Simulation summary

Calculations on La$_8$FeAg$_2$ [No. 12] with r2SCAN meta-GGA yield a unit cell volume (22 atoms) of 724.2 Å³. With MACE-MPA-0 (machine-learned potential), we obtain for V2Rh2In [I4/mmm] a unit cell volume of 151.2 Å³ and a number of formula units Z of 2. Calculations on Ru$_2$Si [No. 62] with r2SCAN meta-GGA yield a unit cell volume of 156.3 Å³ and a number of atoms in the cell of 12. Calculations on Ba2MgInGe2 [Pmm2] with DFT (PBEsol) yield a unit cell volume (6 atoms) of 181.7 Å³ and a volume per atom of 30.29 Å³. With DFT (PBE), we obtain for zinc-blende Si$_{0.5}$Sn$_{0.5}$ a unit cell volume of 223.3 Å³, a number of atoms in the cell of 8 and a volume per atom of 27.91 Å³. Calculations on SbOF (antimony(III) oxyfluoride) [No. 39] with r2SCAN+D4 yield a unit cell volume of 205.7 Å³ and a number of formula units Z of 4. With r2SCAN+rVV10, we obtain for SnMoS$_4$ [No. 8] a unit cell volume (12 atoms) of 246.5 Å³ and a volume per atom of 20.54 Å³. Calculations on CaGaAlSe$_2$TeS [No. 1] with DFT (PBEsol) yield a unit cell volume of 551.3 Å³ and a number of formula units Z of 3. Calculations on AlB2-type holmium diboride with DFT (PBEsol) yield a unit cell volume of 34.86 Å³, a number of formula units Z of 1 and a volume per atom of 11.62 Å³. With r2SCANh, we obtain for SrZnO$_2$ (strontium zinc oxide) [No. 62] a unit cell volume (16 atoms) of 218.7 Å³. Calculations on antifluorite Na2S [Fm-3m] with DFT-LDA yield a unit cell volume of 263.9 Å³ and a number of atoms in the cell of 12. Calculations on Li$_3$Sc$_5$S$_8$ [No. 166] with r2SCAN+rVV10 yield a unit cell volume (hexagonal axes) of 836.6 Å³ and a number of atoms in the cell of 48. Calculations on tetragonal CsPb$_2$Br$_5$ with HSE06 hybrid DFT yield a unit cell volume of 1171 Å³ and a number of atoms in the cell of 32. Calculations on CuPt-ordered InGaAs$_2$ with DFT (PBE) yield a unit cell volume (hexagonal axes) of 323.7 Å³ and a number of formula units Z of 3. With optB88-vdW, we obtain for ordered Rb$_{0.5}$K$_{0.5}$AgTe [No. 164] a unit cell volume of 198.5 Å³, a number of atoms in the cell of 6 and a volume per atom of 33.08 Å³. Calculations on GaAlN2 [P-6m2] with DFT (PBEsol) yield a unit cell volume of 41.90 Å³ and a number of formula units Z of 1.